Compound  Space group  System  Functional  Remark  Result
InSbTe2  R3m  holes  r²SCAN + SOC  The undoped crystal's own electrons and holes change the coefficient by 10 μV/K or more up to 10²⁰ per cm³ at 300 K, up to 10²⁰ at 600 K and up to 10²⁰ at 900 K, and the second set's often at heavier doping and lower temperature too. Those values hang on the overlap, and on giving electrons and holes the same relaxation time. r2SCAN can close a real gap. HSE06 gives these bands no gap  Seebeck coefficient at 600 K (doping 1e+18 per cm³) 14 μV/K; Seebeck coefficient at 600 K (doping 1e+19 per cm³) 20 μV/K; Seebeck coefficient at 600 K (doping 1e+20 per cm³) 69 μV/K; Seebeck coefficient at 600 K (doping 1e+21 per cm³) 56 μV/K
Bi2IO4Tm  P4/mmm  electron carriers  r²SCAN + SOC  -  Seebeck coefficient at 600 K (doping 1e+18 per cm³) -420 μV/K; Seebeck coefficient at 600 K (doping 1e+19 per cm³) -228 μV/K; Seebeck coefficient at 600 K (doping 1e+20 per cm³) -79 μV/K
H2MgO6Se2  P2_1/c  electron carriers  r²SCAN + SOC  -  Seebeck coefficient at 600 K (doping 1e+18 per cm³) -681 μV/K; Seebeck coefficient at 600 K (doping 1e+19 per cm³) -483 μV/K; Seebeck coefficient at 600 K (doping 1e+20 per cm³) -288 μV/K; Seebeck coefficient at 600 K (doping 1e+21 per cm³) -121 μV/K
CdMg2O4Zn  I-42m  positive charge carriers (holes)  HSE06 + SOC  -  Seebeck coefficient at 600 K (doping 1e+18 per cm³) 781 μV/K; Seebeck coefficient at 600 K (doping 1e+19 per cm³) 582 μV/K; Seebeck coefficient at 600 K (doping 1e+20 per cm³) 386 μV/K; Seebeck coefficient at 600 K (doping 1e+21 per cm³) 203 μV/K
B2C2Y  P4/mbm  positive charge carriers (holes)  HSE06 + SOC  -  Seebeck coefficient at 600 K (doping 1e+18 per cm³) -9 μV/K; Seebeck coefficient at 600 K (doping 1e+19 per cm³) -9 μV/K; Seebeck coefficient at 600 K (doping 1e+20 per cm³) -9 μV/K; Seebeck coefficient at 600 K (doping 1e+21 per cm³) -10 μV/K
Ag4Sb2Sr  R-3m  positive charge carriers (holes)  r²SCAN + SOC  The undoped crystal's own electrons and holes change the coefficient by 10 μV/K or more up to 10²¹ per cm³ at 300 K, up to 10²¹ at 600 K and up to 10²¹ at 900 K, and the second set's often at heavier doping and lower temperature too. Those values, of which some even have their sign reversed, hang on the overlap, and on giving electrons and holes the same relaxation time. r2SCAN can close a real gap. HSE06 gives these bands no gap  Seebeck coefficient at 600 K (doping 1e+18 per cm³) -21 μV/K; Seebeck coefficient at 600 K (doping 1e+19 per cm³) -20 μV/K; Seebeck coefficient at 600 K (doping 1e+20 per cm³) -19 μV/K; Seebeck coefficient at 600 K (doping 1e+21 per cm³) 3 μV/K
La2SiO4(CN2)  P21/c  holes  HSE06 + SOC  -  Seebeck coefficient at 600 K (doping 1e+18 per cm³) 749 μV/K; Seebeck coefficient at 600 K (doping 1e+19 per cm³) 551 μV/K; Seebeck coefficient at 600 K (doping 1e+20 per cm³) 354 μV/K; Seebeck coefficient at 600 K (doping 1e+21 per cm³) 164 μV/K
GeRuTi  Ima2  positive charge carriers (holes)  r²SCAN + SOC  The undoped crystal's own electrons and holes change the coefficient by 10 μV/K or more up to 10²¹ per cm³ at 300 K, up to 10²¹ at 600 K and up to 10²¹ at 900 K, and the second set's often at heavier doping and lower temperature too. Those values, of which some even have their sign reversed, hang on the overlap, and on giving electrons and holes the same relaxation time. HSE06 gives these bands no gap  Seebeck coefficient at 600 K (doping 1e+18 per cm³) -3 μV/K; Seebeck coefficient at 600 K (doping 1e+19 per cm³) -3 μV/K; Seebeck coefficient at 600 K (doping 1e+20 per cm³) -3 μV/K; Seebeck coefficient at 600 K (doping 1e+21 per cm³) -2 μV/K